First-principles data

- O0.6667Si0.3333 glass, substitutional Ge impurity at the Si site, mean across sites, Fermi level at the valence band edge, with germanium and silicon in their elemental forms as reference states: DFT (r2SCAN) (remark: the same calculation in HSE06 failed its lab check; a learned potential made the glass; only 1 of 6 sites gave a value) formation energy of the +1 charge state 4.49 eV
- CF4 phase II, pressurized to 4 GPa: DFT (LDA) theoretical minimum direct band gap 10.21 eV
- Ce2NbReN6 in #14: DFT (r2SCAN) bandgap calculated with spin–orbit coupling (SOC) 0.00 eV
- Sr3GaP3 in #64, hole transport: r²SCAN with spin–orbit coupling (remark: The undoped crystal's own electrons and holes change the coefficient by 10 μV/K or more up to 10¹⁸ per cm³ at 900 K, and the second set's often at heavier doping and lower temperature too. Those values hang on the gap, and on giving electrons and holes the same relaxation time. r2SCAN usually makes a gap too narrow. HSE06 gives these bands a gap of 1.37 eV) Seebeck coefficient (1e+18 cm⁻³ doping, 300 K) 487 μV K⁻¹, Seebeck coefficient (1e+19 cm⁻³ doping, 300 K) 295 μV K⁻¹, Seebeck coefficient (1e+20 cm⁻³ doping, 300 K) 143 μV K⁻¹, Seebeck coefficient (1e+21 cm⁻³ doping, 300 K) 62 μV K⁻¹